| Compound | Symmetry | Theory | Result |
|---|---|---|---|
| AgAuV₂S₄ | P3̄m1, No. 164 | r²SCAN + spin-orbit coupling | V orbital moment for magnetization along [0.50 1 0.35] -0.004 Bohr magnetons; orbital contribution to the V magnetic moment with spins oriented along the a axis -0.011 Bohr magnetons |
| NiRhPd₁₄ | Amm2, No. 38 | r²SCAN + spin-orbit coupling | Ni orbital moment for magnetization along the b axis 0.084 Bohr magnetons; Rh orbital moment for magnetization along the b axis 0.088 Bohr magnetons; orbital magnetic moment of nickel with spins along c 0.077 Bohr magnetons; orbital magnetic moment of rhodium with spins along c 0.087 Bohr magnetons |
| Ti3Mn2Co | P4/mmm | r²SCAN + spin-orbit coupling | orbital magnetic moment of cobalt with spins along c 0.028 Bohr magnetons |
| InCr₂Te₄ | Fd3̄m, No. 227 | r²SCAN + spin-orbit coupling | orbital contribution to the Cr magnetic moment with spins oriented along the a axis 0.008 Bohr magnetons; orbital contribution to the Te magnetic moment with spins oriented along the a axis 0.006 Bohr magnetons |